Calculated properties

GGA-PBEsol predicts that Fe3Mg4Nb4Ni4Ru (space group P-43m, No. 215) has a unit-cell volume of 218.8 Å³, a number of formula units Z of 1 and a volume per atom of 13.68 Å³. vdW-DF2 gives 2H-Se2W a unit cell volume of 140.7 Å³, a number of atoms in the cell of 6 and a volume per atom of 23.45 Å³.